Simulation summary

With r2SCAN+D3, we obtain for MoSi2-type OsAl$_2$ a unit cell volume (Z = 2) of 81.78 Å³.

With PBE+D3(BJ), we obtain for S2 Ti1 (space group P$\bar{3}$m1, No. 164) a volume of the conventional unit cell (3 atoms) of 53.78 Å³ and a volume per atom of 17.93 Å³.

Calculations on MnP-type IrSi with DFT (PBEsol) yield a volume of the conventional unit cell of 112.3 Å³, a number of formula units Z of 4 and a volume per atom of 14.04 Å³.

Calculations on PtSi (space group Fm-3m) with DFT (PBE) yield a volume of the conventional unit cell (Z = 4) of 129.0 Å³.

Calculations on Al1 V1 (space group Cmmm, No. 65) with r2SCAN-L yield a unit cell volume of 56.01 Å³ and a number of atoms in the cell of 4.

With PW91, we obtain for LiAg3Cl4 (space group Pm-3m) a cell volume of 170.0 Å³ and a number of formula units Z of 1.

With DFT (PBE), we obtain for Cs1 P2 Tc2 (space group I4/mmm, No. 139) a volume of the unit cell (10 atoms) of 230.2 Å³.

Calculations on Br3 Cr1 (space group R$\bar{3}$, No. 148) with r2SCAN+rVV10 yield a conventional cell volume (hexagonal axes) of 635.0 Å³, a number of formula units Z of 6 and a volume per atom of 26.46 Å³.